Calculated properties

[r²SCAN+rVV10] K3La2PuS6 (C2/m): formation enthalpy = -2.12 eV atom⁻¹
[HSE06+SOC] Sr2CaBN3 (P4/mmm), p-type carriers: maximum power factor divided by relaxation time at 300 K = 14 ×10¹⁰ W/(m K² s), maximum power factor divided by relaxation time at 600 K = 28 ×10¹⁰ W/(m K² s), maximum power factor divided by relaxation time at 900 K = 39 ×10¹⁰ W/(m K² s)
[r2SCAN meta-GGA] SrZrAs2O8 (C2/m): calculated direct gap Eg,dir = 4.188 eV
[r2SCAN meta-GGA] Sr4Zn3In (Pmm2): product of resistivity and electron mean free path along the least favourable axis = 56.7 ×10⁻¹⁶ Ω m²
[r2SCAN meta-GGA] ε-iron monosilicide, (201) surface plane: workfunction = 4.77 eV
[r2SCAN meta-GGA] CaAl2Si6O16 (P1): percentage of the positive CTE contribution offset by negative-Grüneisen modes at 300 K (r2SCAN) = 23 %, r2SCAN full-QHA average linear CTE at 300 K = 7.5 ppm/K
[r2SCAN meta-GGA] La3Cu2BiO8 (P4mm), Fe substituting for Cu (site 1 of 2), 1 in 4: electronic density of states near the Fermi level (within about 0.4 eV) = 0.105 states/eV per atom, largest atomic spin magnetic moment = 2.729 μ_B
[r²SCAN+U] Pb2Cu7(AsO4)6 (P-1): electron occupation of the 6s subshell per lead atom = 1.9, centroid of the occupied Pb 6s PDOS (E_VBM = 0) = -4.84 eV, electron occupation of the 6p subshell per lead atom = 0.8, centroid of the occupied Pb 6p PDOS (E_VBM = 0) = -3.43 eV, electron occupation of the 3d subshell per copper atom = 9.2, centroid of the occupied Cu 3d PDOS (E_VBM = 0) = -3.42 eV
[r2SCAN meta-GGA] lanthanum hafnium oxynitride (LaHfO2N) (Pnma): shear modulus = 103 GPa, Young's modulus = 261 GPa
[r2SCAN meta-GGA] DyCuAl (P-62m): intrinsic resistivity at 300 K = 37.0 μΩ-cm
[HSE06+SOC] Y2MgSe4 spinel, p-type carriers: maximum power factor divided by relaxation time at 300 K = 6.9 ×10¹⁰ W/(m K² s), maximum power factor divided by relaxation time at 600 K = 18 ×10¹⁰ W/(m K² s), maximum power factor divided by relaxation time at 900 K = 28 ×10¹⁰ W/(m K² s)
[MACE-MPA-0 (machine-learned potential)] Mg3Cd3Se2Te4 (P3m1): lowest zone-center optical phonon frequency (negative if imaginary) = 19.64 1/cm